{"formula": "AgO6VW", "sg": "P-1", "xc": "r²SCAN", "volume of the conventional unit cell [Å³]": 233.1, "number of atoms in the cell": 18}
{"formula": "ZrNiH", "sg": "Cmcm", "xc": "r²SCAN", "volume of the conventional unit cell (12 atoms) [Å³]": 137.2}
{"formula": "K2GaBiO4", "sg": "P2/m", "xc": "r2SCAN+rVV10", "volume of the conventional unit cell (8 atoms) [Å³]": 117.2, "volume per atom [Å³]": 14.65}
{"formula": "Y2AgF8", "sg": "C2/m", "xc": "GGA-PBEsol", "volume of the conventional unit cell (Z = 2) [Å³]": 318.8}
{"formula": "MoO8W3", "sg": "Pm-3m", "xc": "HISS", "volume of the conventional unit cell [Å³]": 117.7, "number of formula units Z": 1, "volume per atom [Å³]": 9.811}
{"formula": "hexagonal OZr", "sg": "P-62m", "xc": "GGA-PBEsol", "volume of the conventional unit cell (Z = 3) [Å³]": 75.51}
{"formula": "Al6MnReRh4", "sg": "I4/mmm", "xc": "PET-OMat-S (machine-learned potential)", "volume of the conventional unit cell (24 atoms) [Å³]": 327.9}
{"formula": "Ba7O16Yb", "sg": "Cm", "xc": "PBE0", "volume of the conventional unit cell [Å³]": 792.0, "number of formula units Z": 2, "volume per atom [Å³]": 16.50}
{"formula": "Al3As2P", "sg": "P63mc", "xc": "r²SCAN", "volume of the conventional unit cell (12 atoms) [Å³]": 265.0}
{"formula": "SrAg2P4O12", "sg": "P4/nbm", "xc": "r²SCAN", "volume of the conventional unit cell (Z = 2) [Å³]": 503.9}
{"formula": "SnGe", "sg": "P63mc", "xc": "PET-OMAD-S (machine-learned potential)", "volume of the conventional unit cell [Å³]": 114.0, "number of formula units Z": 2}
{"formula": "Mo8NbTa", "sg": "P-1", "xc": "r²SCAN", "volume of the conventional unit cell [Å³]": 160.5, "number of formula units Z": 1, "volume per atom [Å³]": 16.05}
{"formula": "ThCr2Si2-type Co2P2Sr", "xc": "GGA-PBE", "volume of the conventional unit cell (10 atoms) [Å³]": 166.3}
{"formula": "CuMn2S4Tl3", "sg": "Cm", "xc": "r²SCAN", "volume of the conventional unit cell (Z = 2) [Å³]": 500.2, "volume per atom [Å³]": 25.01}
{"formula": "CaPdCl6", "sg": "R-3m", "xc": "HSE06+D3", "volume of the conventional unit cell (hexagonal axes, 24 atoms) [Å³]": 698.7}
{"formula": "As2Hf6TiZr", "sg": "P4/mmm", "xc": "r2SCAN+D3(BJ)", "volume of the conventional unit cell [Å³]": 236.8, "number of formula units Z": 1}
{"formula": "YSc2Ga4", "sg": "I4/mmm", "xc": "r²SCAN", "volume of the conventional unit cell [Å³]": 278.7, "number of atoms in the cell": 14}
{"formula": "FePtNi", "sg": "I4mm", "xc": "DFT-LDA", "volume of the conventional unit cell (Z = 2) [Å³]": 72.45}
{"formula": "F3OW", "sg": "Cmcm", "xc": "rVV10", "volume of the conventional unit cell (20 atoms) [Å³]": 258.0}
{"formula": "GeSi4Sn", "sg": "P-1", "xc": "GFN1-xTB (tight binding)", "volume of the conventional unit cell [Å³]": 284.5, "number of atoms in the cell": 12, "volume per atom [Å³]": 23.71}
{"formula": "F8Fe2Li4O", "sg": "Cc", "xc": "PBE+U", "volume of the conventional unit cell [Å³]": 630.0, "number of atoms in the cell": 60}
{"formula": "PbLu2O4", "sg": "Cmcm", "xc": "GGA-PBEsol", "volume of the conventional unit cell (28 atoms) [Å³]": 399.6}
{"formula": "Y3ONSe2", "sg": "C2/m", "xc": "r²SCAN", "volume of the conventional unit cell (28 atoms) [Å³]": 581.8}
{"formula": "LiScTe2", "sg": "I-42d", "xc": "r2SCAN+rVV10", "volume of the conventional unit cell [Å³]": 532.5, "number of formula units Z": 4}